Simulation summary

Within PBE+U, Li2MnVF10 in P-1 is found to have a volume of the unit cell of 207.1 Å³ and a number of atoms in the cell of 14.

Within PBE0, K3AlP2 in Ibam is found to have a cell volume V of 696.2 Å³ and a number of formula units Z of 4.

KRu4Ga2Al3 in P4/nmm was studied in r2SCAN+rVV10, where its unit cell volume equals 380.4 Å³ and its number of atoms in the cell equals 20.

Na3InP2 in Ibam was studied in r2SCAN+D4+SOC, where its unit cell volume (24 atoms) equals 581.3 Å³ and its volume per atom equals 24.22 Å³.

Ag2GaBS4 in I-4 was studied in r2SCANh, where its volume of the conventional unit cell equals 299.8 Å³, its number of formula units Z equals 2 and its volume per atom equals 18.74 Å³.

Within DFT (r2SCAN), BeZn2CdTe4 in Pm is found to have a cell volume V (8 atoms) of 228.1 Å³.

Within r2SCAN+rVV10, GeAsTe3 in R-3 is found to have a cell volume (hexagonal axes, Z = 6) of 903.6 Å³.

Within r2SCAN+U, Ca2CrVO6 in P2_1 is found to have a unit cell volume (Z = 2) of 220.4 Å³.